DFT results

optB86b-vdW predicts that TaW2MoSi8 [Cmmm] has a volume of the unit cell (Z = 2) of 332.1 Å³.
r²SCAN predicts that K2MgO2 [Ibam] has a unit cell volume of 336.8 Å³ and a number of formula units Z of 4.
r²SCAN gives CrRu5Ir6 [Cmmm, no. 65] a cell volume V of 331.4 Å³ and a number of atoms in the cell of 24.
PET-OMat-S (machine-learned potential) gives In2Ga4Sb3As3 [P3m1, no. 156] a cell volume (Z = 1) of 346.7 Å³.
GGA-PBE predicts that Ag2ZnPbS4 [I-42m, no. 121] has a volume of the conventional unit cell of 389.7 Å³, a number of formula units Z of 2 and a volume per atom of 24.36 Å³.
SevenNet-0 (machine-learned potential) predicts that CaYPd4Al2 [P-6m2, no. 187] has a unit cell volume (8 atoms) of 154.3 Å³ and a volume per atom of 19.29 Å³.
HSE predicts that B3AlN3As [Pm, no. 6] has a volume of the conventional unit cell (Z = 1) of 79.96 Å³.
GGA-PBEsol gives stannite Cu2CdSnS4 a volume of the unit cell of 332.0 Å³ and a number of formula units Z of 2.
r2SCAN+rVV10 gives BaSrCdBiSb [Cmc2_1, no. 36] a unit cell volume (Z = 4) of 734.4 Å³.
LAK gives RbAuCl4 [C2/c, no. 15] a unit-cell volume of 691.0 Å³ and a number of formula units Z of 4.
r²SCAN gives GdScO2 [R-3m, no. 166] a cell volume V (hexagonal axes, Z = 3) of 208.6 Å³ and a volume per atom of 17.38 Å³.
r²SCAN predicts that ScZrTiAl3 [R-3m, no. 166] has a cell volume V (hexagonal axes) of 670.7 Å³ and a number of formula units Z of 6.
SOGGA predicts that Li3Ru [P63/mmc] has a unit cell volume of 105.1 Å³ and a number of formula units Z of 2.
GGA-PBEsol gives HfVO4 [I4_1md, no. 109] a volume of the conventional unit cell of 263.9 Å³ and a number of formula units Z of 4.
GGA-PBEsol gives TaW3Si8 [C2/m, no. 12] a unit cell volume (Z = 2) of 327.8 Å³.
r²SCAN predicts that Hf5ZrN5 [C2/m, no. 12] has a unit cell volume of 279.0 Å³ and a number of formula units Z of 2.
PW91 gives ZrCd2 [Fd-3m] a unit cell volume of 513.1 Å³ and a number of atoms in the cell of 24.
MACE-MPA-0 (machine-learned potential) predicts that HfFeIr2Co2Ga2 [P-4m2, no. 115] has a conventional cell volume (Z = 1) of 111.7 Å³.
EAM (force field) gives Fe3CoNi8 [Pmmm] a volume of the unit cell of 133.4 Å³ and a number of atoms in the cell of 12.
r2SCAN+rVV10 predicts that Ba4AlGa3O10 [Fmm2, no. 42] has a volume of the unit cell (72 atoms) of 1062 Å³ and a volume per atom of 14.75 Å³.
rVV10 predicts that C12H10Cl2ZnN2O4 [P-1, no. 2] has a unit cell volume of 322.9 Å³ and a number of formula units Z of 1.
r²SCAN gives TiSi5O12 [P2, no. 3] a volume of the unit cell (18 atoms) of 242.6 Å³.
r²SCAN gives Rb2Cu3PdF12 [R-3m, no. 166] a unit-cell volume (hexagonal axes) of 832.1 Å³, a number of atoms in the cell of 54 and a volume per atom of 15.41 Å³.
GGA-PBEsol gives HfTiTa8Mo2 [P-1, no. 2] a cell volume V (12 atoms) of 208.6 Å³.